Mn₂RaSb₂ [I4/mmm]; r2SCAN+rVV10; volume of the conventional unit cell 286.7 Å³; number of formula units Z 2